rutile MgF2 (P42/mnm), holes
functional: PBEsol on HSE06 bands
remark: At their thermal speed the carriers would travel less than 0.5 nm between collisions, so transport in bands, which the calculation assumes, doesn't hold
all-valley density-of-states mass m_DOS at room temperature: 3.0 mₑ
effective density of states N_eff at room temperature: 13 ×10¹⁹ per cm³
S (model, 1e18 cm⁻³, 300 K): 580 μV/K
modelled peak thermoelectric power factor at room temperature: 1.9 μW/(cm K²)
ion-clamped dielectric constant: 1.90
low-frequency dielectric constant ε(0): 5.3